Calculated properties

B2 CoAl (space group Pm-3m), -1% biaxial strain in the (001) plane by rVV10 → average DOS within approximately ±0.2 eV of the Fermi level 0.436 states/eV per atom, Fermi-surface average of v_F 2.814 10⁵ m/s, orientationally averaged unscreened plasma frequency 3.962 eV, unscreened plasma energy in the basal plane 3.883 eV, Drude ħω_p (c-axis component) 4.114 eV, directionally averaged resistivity–mean free path product 16.80 10⁻¹⁶ Ω m²